First-principles data

[r2SCAN+rVV10, against HSE06's band edges] orthorhombic C2N2Se [Cmce], Sb(Se): defect's donor level, below the conduction-band bottom = 3.97 eV, defect's acceptor level, above the valence-band top = 3.18 eV, defect's deepest level, from the nearer band edge = 1.66 eV, peak of the defect's emission = 2.93 eV, defect's classical barrier to capture = 8.64 eV
[r2SCAN] orthorhombic PbPa2F11 [Ibam]: spin polarisation of current = 100 %
[Boltzmann equation in r2SCAN, with Ba's mass set to 40.1] BaGa4O7 [C2/c], temperature: 300, mass of: Ba, mass: 40.1: share of the lattice thermal conductivity that is tunnelling between modes at 300 K by the Boltzmann equation in r2SCAN, with one element's mass changed = 8.53 %, share of the heat-carrying phonons' scattering that is by four-phonon collisions at 300 K by the Boltzmann equation in r2SCAN, with one element's mass changed = 13.1 %, free path beyond which half of the heat is carried at 300 K by the Boltzmann equation in r2SCAN, with one element's mass changed = 52.2 nm, lattice thermal conductivity along a at 300 K by the Boltzmann equation in r2SCAN, with one element's mass changed = 4.62 W/(m K), lattice thermal conductivity along b at 300 K by the Boltzmann equation in r2SCAN, with one element's mass changed = 4.39 W/(m K), lattice thermal conductivity along c at 300 K by the Boltzmann equation in r2SCAN, with one element's mass changed = 7.55 W/(m K)
[HSE06 + spin-orbit coupling] Mg0.25Zn0.75Te–InAs heterointerface (substrate: InAs(110)): hole barrier from the first layer into the second = -0.238 eV, computed first layer's gap = 2.148 eV, computed second layer's gap = 0.300 eV
[r2SCAN] hexagonal Ti2CS [P63/mmc]: density = 4.66 g/cm³, energy above competing phases = -55 meV/atom, cohesive energy = 6.41 eV/atom, states at Fermi level = 0.24 per eV per atom; vs observed: density 4.644 g/cm³ (Ti4C2S2 type, 298 K, theoretical density)
[PET-OMat-S (machine-learned potential)] monoclinic Ti3CoBi [P21/m]: formation energy = -0.2 eV/atom
[HSE06] trigonal La3YS6 [P3m1], under biaxial strain of -1% in the (11-20) plane: computed band gap = 3.0 eV
[r2SCAN] rhombohedral Ta6V7 [R-3m]: mean Bader charge (Ta) = 0.06 e, mean Bader charge (V) = -0.05 e
[r2SCAN + spin-orbit coupling] rhombohedral YMg2Co9 [R-3m]: magnetic anisotropy constant = 2.34 MJ/m³, magnetic anisotropy energy = 0.26 meV per magnetic atom, magnetic anisotropy field = 5.7 T, magnetic hardness parameter = 1.68, bound on the energy product = 208 kJ/m³, spin magnetisation = 1.02 T
[r2SCAN] orthorhombic K2H(BH4) [Imm2]: mean electron effective mass = 0.96 m_e
[r2SCAN + spin-orbit coupling] VSeBr [C2/m]: spin magnetisation = 0.33 T
[rVV10] trigonal Sc2O2Se [P-3m1]: lowest optical phonon at the zone centre (negative if imaginary) = 139.6 cm⁻¹
[vdW-DF2] trigonal ordered In0.25Ga0.75P0.5As0.5 [P3m1]: lowest optical phonon at the zone centre (negative if imaginary) = 43.51 cm⁻¹
[PBEsol+DMFT] TiTa7 [P4/mmm], on the lattice of TiMo7: computed band gap = 0.0 eV
[r2SCAN] monoclinic Sm2OS2 [P21/c]: rms displacement along one axis at 298 K (Sm) = 0.077 Å, rms displacement along one axis at 298 K (O) = 0.080 Å, rms displacement along one axis at 298 K (S) = 0.087 Å
[r2SCAN+rVV10] tetragonal PrTeCl [P4/nmm]: band centre from the valence band top (filled shells, Cl 3p) = -4.53 eV
[r2SCAN] trigonal Mg2LaAs2 [P-3m1]: formation energy = -1.1 eV/atom
[r2SCAN] monoclinic Ca3Ga4Si2 [C2/m]: volume = 21 Å³/atom
[r2SCAN+rVV10] triclinic TeSeF [P-1]: colour CIELAB (L*) = 69, colour CIELAB (a*) = 0.00, colour CIELAB (b*) = 1, colour CIELAB (C*) = 1
[r2SCAN + spin-orbit coupling] MgZnSi2As4 [I-4]: undoped Seebeck coefficient (a, 900 K) = -339 μV/K, undoped Seebeck coefficient (c, 900 K) = -152 μV/K
[HISS] hexagonal SnFe3Ge2 [P6/mmm], under uniaxial strain of -1.5% in the [11-20] direction: computed band gap = 0.0 eV
[r2SCAN] orthorhombic Y6MgZn5 [Immm]: computed band gap = 0.0 eV
[r2SCAN] tetragonal CaZr2Rh3 [P4/mmm]: field gradient Vzz (Ca) = -2.43 ×10²¹ V/m², field gradient's asymmetry (Ca) = 0.00, quadrupole coupling size (Ca) = 2.40 MHz, highest NQR line (Ca) = 0.513 MHz, field gradient Vzz (Zr) = 0.72 ×10²¹ V/m², field gradient's asymmetry (Zr) = 0.00
[r2SCAN] tetragonal TiTaMnCo [P4mm]: elastic constant (C11) = 367 GPa, elastic constant (C12) = 123 GPa, elastic constant (C13) = 128 GPa, elastic constant (C33) = 344 GPa, elastic constant (C44) = 79.9 GPa, elastic constant (C66) = 81.4 GPa
[r2SCAN] monoclinic Ba3Al10GeO20 [C2/m]: isochoric specific heat at 298 K = 0.539 J/(g K)
[r2SCAN+rVV10] rhombohedral LiPF6 (lithium hexafluorophosphate) [R-3]: computed band gap = 9.3 eV
[r2SCAN+rVV10] (011)-oriented triclinic CaSn2F6 surface [P-1], terminated by SnF over F, F and CaF, from the bulk band edges: surface electron affinity = 2.9 eV
[r2SCAN+rVV10] KAgPuBr5 [C2/c]: energy above hull = 72 meV/atom, cohesive energy = 3.43 eV/atom, density = 4.79 g/cm³, formation energy with spin-orbit coupling = -1.510 eV/atom
[r2SCAN] tetragonal HfAl2 [I41/amd]: electrons per atom (filled shells, Hf 5d) = 3.4, band centre from the Fermi level (filled shells, Hf 5d) = -2.41 eV, electrons per atom (filled shells, Al 3p) = 2.1, band centre from the Fermi level (filled shells, Al 3p) = -3.62 eV
[r2SCAN] ThNiSn [F-43m]: largest longitudinal e = 0.76 C/m², largest longitudinal d = 10.5 pC/N, largest shear d = 18.2 pC/N, size of hydrostatic d = 0.0 pC/N, largest longitudinal g = 37.2 mV m/N, largest thickness coupling k2 = 1.4 %
[r2SCAN+rVV10] SrLaAuSe2S [Cmcm]: quadrupole coupling size (La) = 11.6 MHz, highest NQR line (La) = 2.26 MHz, field gradient Vzz (Se) = 20.7 ×10²¹ V/m², field gradient's asymmetry (Se) = 0.06, field gradient Vzz (S) = -7.64 ×10²¹ V/m², field gradient's asymmetry (S) = 0.95
[r2SCAN+rVV10] monoclinic CoVS3 [P21/m]: energy above hull = 37 meV/atom, cohesive energy = 4.69 eV/atom, density = 4.43 g/cm³